First-principles data

Crystal; Symmetry; Method; Remark; Result
CoCu2GeAs3; P-1; r2SCAN+rVV10; -; magnetic moment 0.00 μB per formula unit
barium samarium niobate; Fm-3m; r2SCAN meta-GGA; 4f moments left out; net moment per formula unit 0.00 μB
BaCu4S4; I4/m; r2SCAN meta-GGA; -; magnetic moment 0.00 μB per formula unit
NaBeP (sodium beryllium phosphide); P-6m2; LAK; -; magnetic moment 0.00 μB/formula unit
double perovskite Ca2CrWO6; -; r2SCAN+U; -; magnetic moment per formula unit 0.00 μB
CrHfCN; R3m; GGA-PBE; not the ground state; magnetic moment per formula unit 2.29 μB
Mn2FeZn; P4/mmm; LDA (VWN); -; net moment 5.87 μB/formula unit
intermetallic Cs2ZnSn; I4/m; r2SCAN meta-GGA; -; magnetic moment 0.00 μB/formula unit
intermetallic Co2PtNiAl2; P-4m2; GGA-PBEsol; "doubtful; another spin order may be lower"; magnetic moment per formula unit 1.62 μB
Sc2ThS4 (scandium thorium sulfide); C2/m; r2SCAN meta-GGA; -; magnetic moment per formula unit 0.00 μB
GaSn3Sb4 (gallium tin antimonide); Pm-3m; r2SCAN meta-GGA; -; total spin moment 0.00 μB per formula unit
NaMnHg2F7 (sodium manganese mercury fluoride); Imma; PBE+U; -; net moment per formula unit 0.00 μB
Mg3Mn2N4; Cmcm; r2SCAN meta-GGA; -; magnetic moment per formula unit 0.00 μB
SrMgTe2; I-42d; HSE06 hybrid DFT; -; net magnetic moment 0.00 μB/formula unit
LiMg6InS8 (lithium magnesium indium sulfide); Fm-3m; r2SCAN meta-GGA; -; net magnetic moment 0.00 μB per formula unit
Hf2NiPt; Pmma; r2SCAN meta-GGA; -; magnetic moment 0.00 μB/formula unit